Simulation summary

Th2Ge2NbN7 (P-421m) / HSE06 / unit cell volume: 343.7 Å³ / number of atoms in the cell: 24